Calculated properties

Task: estimate the HSE06 result for Cl<sub>O</sub> in CaP<sub>4</sub>O<sub>11</sub> (Cmce) (8f (0, 0.13, 0.4)).
Answer: transition level above valence band (+1/-1) 4.17 eV and transition level below conduction band (+1/-1) 3.24 eV

Task: estimate the r2SCAN result for magnesium rhodium phosphide (MgRh<sub>2</sub>P) (Pnma).
Answer: share of the positive part of the expansion at 300 K that modes with a negative Grüneisen parameter cancel, by r2SCAN 0.00 %, mean linear thermal expansion at 300 K in the full quasi-harmonic approximation by r2SCAN 12.3 10⁻⁶/K and adiabatic warming under pressure at 300 K by r2SCAN 3.88 K/GPa